{"formula": "Rb2Ga(IO3)6", "sg": "R-3", "xc": "r2SCAN meta-GGA", "energy above the ground-state hull [meV per atom]": 17, "E_coh [eV per atom]": 3.02, "density of states at the Fermi level [per eV per atom]": 0.30, "bare linear specific-heat coefficient γb [mJ/(mol K²)]": 19.2, "density ρ [g/cc]": 5.01, "formation energy with SOC [eV per atom]": -0.670}
{"formula": "InAuBa2", "sg": "P2_1/m, #11", "xc": "r2SCAN meta-GGA", "energy above the ground-state hull [meV per atom]": 61, "E_coh [eV per atom]": 3.10, "density of states at the Fermi level [per eV per atom]": 0.34, "bare linear specific-heat coefficient γb [mJ/(mol K²)]": 3.20, "density ρ [g/cc]": 6.48, "formation energy with SOC [eV per atom]": -0.626}
{"formula": "Mg2Pd2H", "sg": "Cmce", "xc": "r²SCAN, harmonic", "ω_upper/ω_lower of the lowest phonon gap (r2SCAN, 1 if none)": 1.1, "zero-point energy (ZPE) calculated with r2SCAN [meV per atom]": 58.2, "r²SCAN-calculated S_vib at 298 K [J/(mol K)]": 137.5}
{"formula": "Ga5Ir4Ni", "sg": "P4/mmm, #123", "xc": "r2SCAN meta-GGA", "energy above the ground-state hull [meV per atom]": 26, "E_coh [eV per atom]": 5.15, "density of states at the Fermi level [per eV per atom]": 0.35, "bare linear specific-heat coefficient γb [mJ/(mol K²)]": 8.3, "density ρ [g/cc]": 14.49, "formation energy with SOC [eV per atom]": -0.391}
{"formula": "Sc2Mo2Ge2C", "sg": "C2/m", "xc": "r2SCAN meta-GGA", "energy above the ground-state hull [meV per atom]": 63, "E_coh [eV per atom]": 5.49, "density of states at the Fermi level [per eV per atom]": 0.23, "bare linear specific-heat coefficient γb [mJ/(mol K²)]": 3.78, "density ρ [g/cc]": 6.32}
{"formula": "CuCa2O2Br2", "sg": "I4/mmm, #139", "xc": "r²SCAN+rVV10", "heat capacity at constant volume (50 K) [J/(mol K)]": 42.7, "heat capacity at constant volume (100 K) [J/(mol K)]": 93.8, "heat capacity at constant volume (200 K) [J/(mol K)]": 138.6, "heat capacity at constant volume (298 K) [J/(mol K)]": 154.7, "heat capacity at constant volume (600 K) [J/(mol K)]": 168.7, "heat capacity at constant volume (1000 K) [J/(mol K)]": 172.2}
{"formula": "Y2CaGe2", "sg": "P4/mbm, #127", "xc": "r2SCAN meta-GGA", "energy above the ground-state hull [meV per atom]": 88, "E_coh [eV per atom]": 4.45, "density of states at the Fermi level [per eV per atom]": 0.30, "bare linear specific-heat coefficient γb [mJ/(mol K²)]": 3.50, "density ρ [g/cc]": 4.88}
{"formula": "Ti2NbN", "sg": "R-3m", "xc": "r2SCAN meta-GGA", "energy above the ground-state hull [meV per atom]": 67, "E_coh [eV per atom]": 6.17, "density of states at the Fermi level [per eV per atom]": 0.74, "bare linear specific-heat coefficient γb [mJ/(mol K²)]": 6.96, "density ρ [g/cc]": 6.07}
{"formula": "PdPtTa2", "sg": "Cmmm, #65", "case": "biaxially strained by +0.5% in the (001) plane", "xc": "PBEsol+DMFT", "linear specific heat coefficient γ [mJ/(mol K²)]": 6.588}
{"formula": "La3Ni2Sn7", "sg": "Cmmm", "xc": "r2SCAN meta-GGA", "energy above the ground-state hull [meV per atom]": 54, "E_coh [eV per atom]": 4.27, "density of states at the Fermi level [per eV per atom]": 0.36, "bare linear specific-heat coefficient γb [mJ/(mol K²)]": 10.3, "density ρ [g/cc]": 7.57, "formation energy with SOC [eV per atom]": -0.611}
{"formula": "Cu2O(AsO4)", "sg": "Pnnm", "xc": "r2SCAN meta-GGA", "energy above the ground-state hull [meV per atom]": 43, "E_coh [eV per atom]": 4.04, "density of states at the Fermi level [per eV per atom]": 0.33, "bare linear specific-heat coefficient γb [mJ/(mol K²)]": 6.24, "density ρ [g/cc]": 4.59}
{"formula": "A15 AuV3", "xc": "PBEsol+DMFT", "linear specific heat coefficient γ [mJ/(mol K²)]": 38.200}
{"formula": "Ni2Al", "sg": "C2/m", "xc": "r2SCAN meta-GGA", "energy above the ground-state hull [meV per atom]": 15, "E_coh [eV per atom]": 4.80, "density of states at the Fermi level [per eV per atom]": 0.44, "bare linear specific-heat coefficient γb [mJ/(mol K²)]": 3.12, "density ρ [g/cc]": 7.11}
{"formula": "Ba3(AsO4)2", "sg": "R-3m", "measured": "heat capacity 257.21 J/(mol K) (298.15 K)", "xc": "r2SCAN meta-GGA", "inverse compressibility at 0 K [GPa]": 75, "inverse compressibility at 300 K [GPa]": 71, "heat capacity Cp at 300 K [J/(mol K)]": 261, "specific heat c at T = 300 K [kJ/(kg K)]": 0.378}
{"formula": "ordered Mo1.5W1.5Si", "sg": "R32, #155", "xc": "PBEsol+DMFT", "linear specific heat coefficient γ [mJ/(mol K²)]": 4.472}
{"formula": "RuMg2La2", "sg": "C2/c, #15", "xc": "r2SCAN meta-GGA", "energy above the ground-state hull [meV per atom]": 64, "E_coh [eV per atom]": 3.69, "density of states at the Fermi level [per eV per atom]": 0.89, "bare linear specific-heat coefficient γb [mJ/(mol K²)]": 10.45, "density ρ [g/cc]": 5.34}